DFT results

* Au2(Se2O5)(SeO3)2 (space group C2/c), oxygen monovacancy, Wyckoff position 8f (0.13, 0.05, 0.75), chemical potentials set by the host's decomposition products: r2SCAN with HSE06 band edges (remark: further charges may be stable) formation energy with Fermi level at valence band top (charge +2) -1.46 eV, formation energy with Fermi level at valence band top (charge +1) -0.33 eV, formation energy with Fermi level at valence band top (charge 0) 1.30 eV
* Ca4AsPO (space group I4mm), carbon-on-arsenic substitution, under the most favorable growth conditions for the defect: r2SCAN with HSE06 band edges formation energy with Fermi level at valence band top (charge +1) 2.15 eV, formation energy with Fermi level at valence band top (charge 0) 2.52 eV, formation energy with Fermi level at valence band top (charge -1) 3.44 eV
* LiCuO (space group I4/mmm), oxygen monovacancy, under the most favorable growth conditions for the defect: r2SCAN with HSE06 band edges formation energy with Fermi level at valence band top (charge 0) 2.56 eV, formation energy with Fermi level at valence band top (charge -1) 5.23 eV
* MgPd2PtO6 (space group Cmmm), Co on Mg's site, in equilibrium with the phases into which the crystal would decompose: r2SCAN with HSE06 band edges formation energy with Fermi level at valence band top (charge 0) 1.01 eV
* CdZn3O4 (space group Pmn21), N on O's site, site 2a at 0 0.16 0.58, in the growth that favours it most: r2SCAN with HSE06 band edges formation energy with Fermi level at valence band top (charge +1) 3.11 eV, formation energy with Fermi level at valence band top (charge 0) 3.01 eV, formation energy with Fermi level at valence band top (charge -1) 4.46 eV
* Pb2NbO2(SeO3)2Cl (space group P2_1), thallium-on-lead substitution, 2a position (0.18, 0, 0.2), optimal growth conditions for forming this defect: r2SCAN with HSE06 band edges (remark: further charges may be stable) formation energy with Fermi level at valence band top (charge +1) 0.21 eV, formation energy with Fermi level at valence band top (charge 0) 1.34 eV, formation energy with Fermi level at valence band top (charge -1) 2.32 eV
* theta-Al2O3, beryllium-on-aluminum substitution, Wyckoff 4i, x = 0.09, y = 0, z = 0.3, growth conditions giving the defect its lowest formation energy: r2SCAN with HSE06 band edges (remark: further charges may be stable) formation energy with Fermi level at valence band top (charge +1) 2.52 eV, formation energy with Fermi level at valence band top (charge 0) 1.71 eV, formation energy with Fermi level at valence band top (charge -1) 3.66 eV
* BaGaSnH (space group P3m1), Si on Ga's site, in equilibrium with the phases into which the crystal would decompose: r2SCAN with HSE06 band edges formation energy with Fermi level at valence band top (charge +1) 0.19 eV, formation energy with Fermi level at valence band top (charge 0) 1.00 eV, formation energy with Fermi level at valence band top (charge -1) 1.97 eV
* SrCuSeF (space group P4/nmm), N on Se's site, in the growth that favours it most: r2SCAN with HSE06 band edges formation energy with Fermi level at valence band top (charge -1) 4.96 eV
* SnS2 (space group Fd-3m), interstitial tin, under the most favorable growth conditions for the defect: r2SCAN with HSE06 band edges (remark: further charges may be stable) formation energy with Fermi level at valence band top (charge +4) -3.63 eV, formation energy with Fermi level at valence band top (charge +3) -2.70 eV, formation energy with Fermi level at valence band top (charge +2) -2.14 eV
* Tb3CuSnS7 (space group P6_3), nickel-on-tin substitution, under the most favorable growth conditions for the defect: r2SCAN with HSE06 band edges (remark: further charges may be stable) formation energy with Fermi level at valence band top (charge +2) 2.77 eV, formation energy with Fermi level at valence band top (charge 0) 2.74 eV, formation energy with Fermi level at valence band top (charge -1) 3.08 eV, formation energy with Fermi level at valence band top (charge -2) 4.27 eV, formation energy with Fermi level at valence band top (charge -3) 6.77 eV, formation energy with Fermi level at valence band top (charge -4) 9.03 eV
* Tm3B5O12 (space group Pmna), nitrogen-on-oxygen substitution, Wyckoff site 4g, x = 0.25, y = 0.34, z = 0.25, growth conditions minimizing the defect's E_form: r2SCAN with HSE06 band edges (remark: further charges may be stable) formation energy with Fermi level at valence band top (charge 0) 2.98 eV, formation energy with Fermi level at valence band top (charge -1) 5.03 eV
* BeZnSn2As4 (space group I-4), arsenic monovacancy, under the most favorable growth conditions for the defect: r2SCAN with HSE06 band edges formation energy with Fermi level at valence band top (charge +1) 1.34 eV, formation energy with Fermi level at valence band top (charge 0) 1.52 eV, formation energy with Fermi level at valence band top (charge -1) 2.06 eV
* Nb3SBr7 (space group P3m1), selenium-on-bromine substitution, Wyckoff position 3d (0.83, 0.17, 0.73), growth conditions most favorable for the defect: r2SCAN+rVV10 with HSE06 band edges formation energy with Fermi level at valence band top (charge +1) 0.39 eV, formation energy with Fermi level at valence band top (charge 0) 0.50 eV, formation energy with Fermi level at valence band top (charge -1) 1.47 eV
* Li2Ti6O13 (space group C2/m), titanium monovacancy, Wyckoff 4i, x = 0.23, y = 0, z = 0.77, growth conditions giving the defect its lowest formation energy: r2SCAN with HSE06 band edges (remark: further charges may be stable) formation energy with Fermi level at valence band top (charge +4) 0.47 eV, formation energy with Fermi level at valence band top (charge +3) 1.33 eV, formation energy with Fermi level at valence band top (charge +2) 2.50 eV, formation energy with Fermi level at valence band top (charge +1) 3.88 eV, formation energy with Fermi level at valence band top (charge 0) 5.34 eV, formation energy with Fermi level at valence band top (charge -1) 6.52 eV
* RbNaS (space group P4/nmm), hydrogen at an interstitial site, under the most favorable growth conditions for the defect: r2SCAN+rVV10 with HSE06 band edges formation energy with Fermi level at valence band top (charge +1) -0.20 eV, formation energy with Fermi level at valence band top (charge 0) 1.80 eV, formation energy with Fermi level at valence band top (charge -1) 4.50 eV